beta-molybdenum digermanide by r2SCAN+SOC (remark: The undoped crystal's own electrons and holes change the coefficient by 10 μV/K or more up to 10²⁰ per cm³ at 300 K, up to 10²¹ at 600 K and up to 10²¹ at 900 K, and the second set's often at heavier doping and lower temperature too. Those values, of which some even have their sign reversed, hang on the overlap, and on giving electrons and holes the same relaxation time. HSE06 gives these bands no gap) -> Seebeck coefficient α at 300 K without doping -13 μV K⁻¹, Seebeck coefficient α at 600 K without doping -26 μV K⁻¹, Seebeck coefficient α at 900 K without doping -32 μV K⁻¹
Y₃AlO₆ (space group Cmc2₁) by DFT-r2SCAN -> vibrational contribution to the free energy at 50 K 68 meV per atom, vibrational contribution to the free energy at 100 K 67 meV per atom, vibrational contribution to the free energy at 200 K 59 meV per atom, vibrational contribution to the free energy at 298 K 44 meV per atom, vibrational contribution to the free energy at 600 K -38 meV per atom, vibrational contribution to the free energy at 1000 K -202 meV per atom
BaSrCu₃CmO₇ (space group Pmm2) by r2SCAN+U -> calculated band gap with SOC 0.00 eV
ScNi₁₂B₆ (space group R3̄m) by DFT-r2SCAN -> Re εr at 633 nm wavelength -4.5, Im(ε) at 633 nm 16
CdZn3SeTe3 (space group Amm2) by DFT-r2SCAN (remark: without LO-TO splitting) -> highest optical phonon frequency at Γ 192 1/cm
alpha-silicon nitride, interstitial Ta atom (Taᵢ) by DD-RSH-CAM (remark: further charges may be stable) -> (−/+) CTL above the VBM 5.46 eV, (−/+) CTL below the CBM 1.83 eV, (3−/−) CTL above the VBM 6.34 eV, (3−/−) CTL below the CBM 0.95 eV
SrGeOSe₂ (space group P2₁2₁2₁) by DFT-r2SCAN -> K/G 1.36, longitudinal speed of sound 3.33 km s⁻¹, shear-wave speed cs 2.03 km s⁻¹, average sound velocity 2.24 km s⁻¹, θ_Debye 228 K, minimum lattice contribution to the thermal conductivity 0.48 W/m·K
Tl₂AgCu₂F₇ (space group I4/mmm) by r2SCAN+U -> EFG Vzz (Tl) -0.39 ×10²¹ V/m², Tl quadrupolar asymmetry parameter ηQ 0.00, EFG Vzz (Ag) 0.36 ×10²¹ V/m², Ag quadrupolar asymmetry parameter ηQ 0.00, EFG Vzz (Cu) 28.3 ×10²¹ V/m², Cu quadrupolar asymmetry parameter ηQ 0.00
ZrAs₂O₆F₂ (space group P3̄m1) by AK13 -> average ε∞ 2.830, n_avg (long-wavelength limit, mean over directions) 1.682, birefringence n∥ − n⊥ relative to the optic axis -0.189
Rb2CaBrClI2 (space group Immm) by mTASK (remark: doubtful) -> harmonic mean of the directional hole effective masses 2.219 mₑ
amorphous SiO₂-Y₂O₃-ZrO₂ (molar ratio 65.9:15.6:18.5) by r2SCAN+rVV10 (remark: a learned potential made the glass; this method failed its lab check; its conductivities tend to be low) -> Allen-Feldman thermal conductivity at 600 K 0.861 W/m·K
SiBPN₄ (space group R3) by r2SCAN shifted to the HSE06 gap -> direct-transition absorption onset at α = 1 × 10⁴ cm⁻¹ 6.08 eV, calculated onset energy in excess of the band gap Eg 0.43 eV, direct-transition absorption onset at α = 10 × 10⁴ cm⁻¹ 6.09 eV, direct absorption coefficient at 589 nm 0.00 per μm, theoretical maximum power conversion efficiency of a 0.5 μm thick solar cell from direct absorption 0.0 %